crystal  space group  case  method  remark  result
RhTeBr  P3m1  sheet, 4 layers  LDA+SOC  -  energy of cleavage 0.24 J/m^2
monoclinic KCN  Cc  -  r²SCAN with spin–orbit coupling  -  energy separation of the spin-split valence bands 1 meV; spin splitting of the conduction band 0.00 meV
trigonal Zr3NbSn2C2 (zirconium niobium tin carbide)  P3m1  -  r2SCAN meta-GGA  -  bare plasma frequency ωpl 4.34 eV; root mean square (RMS) electron velocity on the Fermi surface 5.12 ×10⁵ m/s; λ × ρ0 15.9 ×10⁻¹⁶ Ω m²; ħω_p,min 3.08 eV; highest plasma frequency ωp in any direction 4.84 eV; product of resistivity and electron mean free path along the most favourable axis 12.9 ×10⁻¹⁶ Ω m²
rhombohedral AgBC4PN3  R3m  under uniaxial strain of -2.4% in the [11-20] direction  r2SCAN meta-GGA  doubtful  orientationally averaged effective hole mass (harmonic average) 2.179 mₑ
rhombohedral Cs2NaPt3IrTe6  R-3m  temperature: 300, bands: hse06, carriers: holes, doping: 19  strained cells' levels (r²SCAN, without spin-orbit coupling)  -  deformation potential constant for holes 1.5 eV
orthorhombic intermetallic CrNi5Al6  Cmmm  -  r2SCAN meta-GGA  -  principal EFG component Vzz at the Cr site -0.74 ×10²¹ V/m²; EFG asymmetry (Cr) 0.51; magnitude of CQ(Cr) 2.70 MHz; highest ν_NQR(Cr) 1.41 MHz
I4/mmm WSi2(101) on Cmcm ScGe(111)  -  -  r²SCAN+rVV10  -  work of separation W_sep 2.35 J/m^2; shortest film–substrate distance 2.31 angstrom; work function of WSi2 minus that of ScGe 0.97 eV
rhombohedral CaLaPTe  R3m  -  r²SCAN+rVV10 and r²SCAN  -  frequency ω of the strongest infrared-active mode 217 cm^-1; band strength A of the most intense IR absorption 1393 km/mol; total integrated IR intensity 2181 km/mol; highest polar LO phonon frequency 291 cm^-1
trigonal Tl5Si2 (thallium silicide)  P-3m1  NM calculation  r2SCAN meta-GGA  -  density ρ 9.14 g cm⁻³; atomisation energy per atom 2.78 eV per atom; density of states at the Fermi level 0.391 per eV per atom
orthorhombic CsMnO4 (cesium manganese oxide)  Pnma  p-type transport  r²SCAN with spin–orbit coupling  The holes are so heavy that they may hop rather than move in bands, which the calculation assumes  maximum power factor divided by relaxation time at 300 K 8.0 ×10¹⁰ W/(m K² s); maximum power factor divided by relaxation time at 600 K 8.8 ×10¹⁰ W/(m K² s)
trigonal LiPaPd2As2 (lithium protactinium palladium arsenide)  P-3m1  -  HSE06 hybrid DFT  -  theoretical band gap 0.74 eV
hexagonal ZrS2 (zirconium sulfide)  P6_3/mmc  -  r²SCAN+rVV10 shifted to the HSE06 gap  -  theoretical absorption onset relative to the band gap 0.65 eV; photon energy at which the direct absorption coefficient reaches 10 μm⁻¹ 2.58 eV; coefficient of direct absorption for 589 nm light 0.00 per μm; maximum theoretical PV efficiency for a 0.5-micrometer-thick absorber (direct absorption only) 10.7 %
HfBe2  P6/mmm  (10-11) surface  r2SCAN meta-GGA  -  work function 3.92 eV
C2H5F6N2Bi  P21/c  on the lattice of C2H5F6N2Sb  r²SCAN+D3(BJ)  -  average nearest-neighbor distance 1.472 angstrom; mean Bi-site bond distance (CN = 6) 2.002 angstrom
hexagonal intermetallic CsRbNaBi  P6_3mc  -  r²SCAN+rVV10  -  ΔE_hull 10 meV/atom; atomisation energy per atom 1.83 eV per atom; density ρ 4.19 g cm⁻³; SOC-corrected formation energy -0.506 eV per atom
Co(0001) bonded to YPO4(100)  -  -  r²SCAN+rVV10  -  interface distance d_int 1.98 angstrom